Calculated properties

r²SCAN predicts that CoGe2 (space group I4/mcm) has a Cv (T = 50 K) of 19.5 J/(mol K), a Cv (T = 100 K) of 47.4 J/(mol K), a Cv (T = 200 K) of 66.0 J/(mol K), a Cv (T = 298 K) of 70.5 J/(mol K), a Cv (T = 600 K) of 73.8 J/(mol K) and a Cv (T = 1000 K) of 74.4 J/(mol K).